Ba4SrO5 (I4/m) was studied in DFT-r2SCAN, where its net moment per formula unit equals 0.00 μB.
Within r2SCAN+rVV10, beryllium phosphide (Be3P2) (I-42d, no. 122) is found to have a net moment per formula unit of 0.00 μB.